Simulation summary

r²SCAN gives 6R-TaS2 (R3m) a N(E) within ~0.4 eV of EF of 0.508 states/eV per atom. HSE predicts that a C-for-N substitution (C(N)) in scandium hafnium nitride (ScHfN2) (P63/mmc, #194) (1 in every 16 substituted) has a N(E) within ~0.4 eV of EF of 0.210 states/eV per atom. r²SCAN predicts that tungsten mononitride (P63mc, #186) (+1.6% (0001) biaxial strain, out-of-plane dimension fixed) has a N(E) within ~0.4 eV of EF of 0.355 states/eV per atom and a ⟨σ∥⟩ (tension positive) of 12.14 GPa. HSEsol gives MgTi2O4 spinel (Fd-3m, #227) (+2% uniaxial deformation along [001]) a N(E) within ~0.4 eV of EF of 0.332 states/eV per atom, an E_strain of 1.832 meV atom⁻¹ and a uniaxial tensile stress (negative in compression) of 2.872 GPa. HSE predicts that neutral Au on the Ti site (Au(Ti)) (8-fold site) in Ti2Pd2Au2InAl (P-4m2, #115) (simulation box of 32 atoms) (remark: doubtful: the average over energy may be far from the value at the Fermi level itself, and can even change the other way) has a N(E) within ~0.4 eV of EF of 0.370 states/eV per atom. r²SCAN gives neutral Mg on the Au site (Mg(Au)) (site 1 of 2) in intermetallic MgNiAu6 (P4/mmm, #123) (simulation box of 32 atoms) a N(E) within ~0.4 eV of EF of 0.425 states/eV per atom. HSE predicts that hafnium tin lead arsenide (Hf4SnPbAs6) (I-42m, #121) (in the Hf4PbGeAs6 lattice) has a N(E) within ~0.4 eV of EF of 0.332 states/eV per atom. rev-vdW-DF2 gives LaPdIn4 (P21/m) a N(E) within ~0.4 eV of EF of 0.374 states/eV per atom. GGA-PBEsol gives a P-for-S substitution (P(S)) (next to 3 Sn) in WSn3S4Se4 (R3m, #160) (1 in every 8 substituted) (remark: doubtful: the average over energy may be far from the value at the Fermi level itself, and can even change the other way) a N(E) within ~0.4 eV of EF of 0.429 states/eV per atom. SG4 gives a Na-for-Nb substitution (Na(Nb)) (site 1 of 2) in monoclinic Nb6C5 (C2/m, #12) (1 in every 18 substituted) a N(E) within ~0.4 eV of EF of 0.303 states/eV per atom. r²SCAN predicts that a neutral vacancy on the Sc sublattice (V(Sc)) (12-fold site) in scandium telluride (Sc8Te) (P-62m, #189) (simulation box of 27 atoms) has a N(E) within ~0.4 eV of EF of 1.113 states/eV per atom. r²SCAN+SOC gives neutral interstitial H (H(i)) in Mo2Si3C5 (Cm, #8) (simulation box of 30 atoms) (remark: doubtful: the average over energy may be far from the value at the Fermi level itself, and can even change the other way) a N(E) within ~0.4 eV of EF of 0.311 states/eV per atom. HSE predicts that HfZr2Rh6Ga3 (Immm) (at 5 GPa) has a N(E) within ~0.4 eV of EF of 0.221 states/eV per atom. TASK predicts that intermetallic Nb3W6Ta2Mo (Immm, #71) (P = 4.5 GPa) has a N(E) within ~0.4 eV of EF of 0.524 states/eV per atom. WC predicts that nickel zinc antimonide (Ni9ZnSb2) (P4/mmm, #123) has a N(E) within ~0.4 eV of EF of 0.861 states/eV per atom, a DOS spin polarization near EF of -3.46 % and a largest local spin magnetic moment μ_spin of 0.094 μB. r²SCAN+rVV10 gives MnCr2TeO8 (Cmmm) (remark: not the ground state) a N(E) within ~0.4 eV of EF of 0.198 states/eV per atom, a DOS spin polarization near EF of 90.11 % and a largest local spin magnetic moment μ_spin of 2.910 μB. GGA-PBEsol predicts that a Pb-for-Si substitution (Pb(Si)) in A15 Nb3Si (1 in every 16 substituted) has a N(E) within ~0.4 eV of EF of 1.038 states/eV per atom. BEEF-vdW predicts that intermetallic Ta8Ru3Zn (P4/mmm, #123) has a N(E) within ~0.4 eV of EF of 0.781 states/eV per atom. r²SCAN+SOC gives a neutral vacancy on the Te sublattice (V(Te)) (site 2 of 2) in Y8PtGe3Te4 (R-3m, #166) (simulation box of 32 atoms) a N(E) within ~0.4 eV of EF of 0.439 states/eV per atom.